First-principles data

r2SCAN+rVV10 predicts that a-Zn₀.₇₈Ga₀.₁₂Al₀.₁O₁.₁₁ (remark: a learned potential made the glass) has a Cahill-Pohl minimum thermal conductivity at 300 K of 0.97 W/(m K), a Cahill-Pohl minimum thermal conductivity at high temperature of 1.1 W/(m K), a longitudinal speed of sound of 5.24 km/s and a transverse speed of sound of 2.58 km/s.
r2SCAN meta-GGA gives La₃Ni₂Sn₃ (Cmcm) a calculated band gap with spin-orbit coupling of 0.00 eV.
PET-OMat-S (machine-learned potential) predicts that Mg2HgZn2S5 (R3m) has a lowest optical phonon at the zone centre (negative if imaginary) of 27.78 cm⁻¹.
r2SCAN meta-GGA predicts that Sc8Ru2Pd (Imm2) has an elastic constant (C44) of 8.3 GPa, an elastic constant (C55) of 21.6 GPa and an elastic constant (C66) of 29.1 GPa.
r2SCAN meta-GGA gives magnesium selenide (R3m) a powder d of 1.81 pm/V, a largest d with pump and harmonic polarised alike of 2.35 pm/V and a Miller ratio of 0.053 pm/V.
r2SCAN + SOC predicts that Zr₆FeSb₂ (P6̄2m) has an orbital moments (spins along [210], Fe) of 0.042 μB.
r2SCAN meta-GGA predicts that Sr3V2Se7 (I4/mmm) (at 4.5 GPa) has a density of states within about 0.4 eV of the Fermi level of 0.556 states/eV per atom, a spin polarisation near the Fermi level of 70.27 % and a largest spin moment on one atom of 1.389 μB.
DD-RSH-CAM gives an interstitial Mg atom in anatase (titania) (remark: further charges may be stable) a transition level above valence band (+2/+1) of 3.97 eV.